Crystal; Symmetry; System; Method; Remark; Result
TaVF6; R-3m; -; r2SCAN+U shifted to the HSE06 gap; -; "theoretical excess of the optical onset over the energy gap 0.21 eV; optical absorption edge at 10 μm⁻¹ (direct transitions only) 2.31 eV; direct contribution to the absorption coefficient at 589 nm 0.00 per μm; ideal solar cell efficiency for a 0.5 μm thick absorber with direct absorption only 4.6 %"
sillenite bismuth silicon oxide; -; pair of Bi_Si and Si_Bi antisite defects, charge: 0; DFT (r2SCAN); -; E_f (close antisite pair) 1.86 eV
wurtzite aluminum nitride; -; sulfur–nitrogen defect pair (S_N–N_i); hybrid DFT (HSE06); "S_N–N_i(+4) has rearranged away from the named sites; S_N–N_i(+4) may not be converged"; binding energy for Fermi energy at the valence band edge (energy cost of separating the pair) -0.58 eV
CsTlHfF6; P312; -; DFT (r2SCAN); -; "E_above_hull 47 meV/atom; cohesive energy per atom 5.00 eV atom⁻¹; crystallographic density Dx 4.91 g cm⁻³; SOC-corrected formation energy -3.376 eV atom⁻¹"
Fm-3m CaS(100) on Pnma YCuS2(100); -; -; r2SCAN+rVV10; -; "interface separation energy 0.616 J m-2; minimum distance across the interface d_min 2.65 Å; dipole potential step across the interface -1.49 eV"
SrCuSF; P4/nmm; S vacancy; r2SCAN with HSE06 band edges; -; "(0/1-) level relative to the valence band maximum 2.76 eV; (0/1-) level's depth below the conduction band minimum 0.11 eV; (1-/2-) level relative to the valence band maximum 2.80 eV; (1-/2-) level's depth below the conduction band minimum 0.07 eV"
tritin tetroxide (Sn3O4); Pbam; electrons as charge carriers; HSE06 + spin-orbit coupling; -; "thermoelectric power at 600 K and a carrier density of 1e+18 cm⁻³ -685 μV/K; thermoelectric power at 600 K and a carrier density of 1e+19 cm⁻³ -487 μV/K; thermoelectric power at 600 K and a carrier density of 1e+20 cm⁻³ -289 μV/K; thermoelectric power at 600 K and a carrier density of 1e+21 cm⁻³ -100 μV/K"
InAsS; P2_1/m; free holes; r2SCAN + spin-orbit coupling; The undoped crystal's own electrons and holes change the coefficient by 10 μV/K or more up to 10²⁰ per cm³ at 300 K, up to 10²⁰ at 600 K and up to 10²⁰ at 900 K, and the second set's often at heavier doping and lower temperature too. Those values, of which some even have their sign reversed, hang on the overlap, and on giving electrons and holes the same relaxation time. r2SCAN can close a real gap. HSE06 gives these bands no gap; "thermoelectric power at 900 K and a carrier density of 1e+18 cm⁻³ -16 μV/K; thermoelectric power at 900 K and a carrier density of 1e+19 cm⁻³ -14 μV/K; thermoelectric power at 900 K and a carrier density of 1e+21 cm⁻³ 48 μV/K"
K4PbPu3O12; Im-3m; -; DFT (r2SCAN); -; "bulk/shear modulus ratio 2.18; longitudinal acoustic velocity 4.90 km s⁻¹; S-wave velocity VS 2.61 km s⁻¹; average acoustic velocity 2.92 km s⁻¹; Debye temperature θD 345 K; minimum lattice thermal conductivity 0.89 W/(m K)"
La3Rh2PtSn3; P-62m; -; DFT (r2SCAN); -; average volume per atom 23.3 Å³ per atom
SrMgCu2; P6_3/mmc; -; DFT (r2SCAN); -; "elastic shear modulus 17.5 GPa; Young modulus 46.2 GPa; transverse contraction ratio 0.32; crystallographic density Dx 4.32 g cm⁻³; hydrostatic bulk modulus 40.6 GPa; universal anisotropic index 0.55"
AgAu4Zn4; I4/m; -; DFT (r2SCAN); -; "ε2 at 3 eV excluding the intraband (Drude) term 7.5; ε2 at 5 eV excluding the intraband (Drude) term 4.2"